a learned potential, on slabs that it relaxed and DFT didn't gives beta-Gd2B4O9 a mean surface energy of the equilibrium shape, from slabs that a learned potential relaxed and DFT didn't of 1.09 J/m², a share of the equilibrium shape on its main form of face, from slabs that a learned potential relaxed and DFT didn't of 21 %, a flatness of the equilibrium shape, from slabs that a learned potential relaxed and DFT didn't of 1.196, an elongation of the equilibrium shape, from slabs that a learned potential relaxed and DFT didn't of 1.13 and a sphericity of the equilibrium shape, from slabs that a learned potential relaxed and DFT didn't of 0.91.